ScCu₂O₄ (space group I4₁/a) by PBEsol => elastic stiffness constant C13 125.0 GPa, elastic stiffness constant C33 376.1 GPa, elastic stiffness constant C44 51.60 GPa, largest local spin magnetic moment μ_spin 0.226 μB, ν_VRH 0.357, longitudinal sound velocity vl (polycrystalline) 6.774 km s⁻¹
HfSn₂F₈ (space group C2/m) by r2SCAN+rVV10 => mh* (7° from a) 1.4 m₀, hole effective mass along [010] 1.6 m₀, hole effective mass at 7° from the c* axis 4.3 m₀
Mg₆Ni₁₃Rh₃Si₇(112̄6) slab (space group R3m), spin-unpolarized by r²SCAN => surface energy per unit area 1.9 J m⁻²
Tl₃Cu₂CrF₉ (space group C2/m) by r2SCAN+U => Cu local moment 0.42 μB, Cr local moment 2.41 μB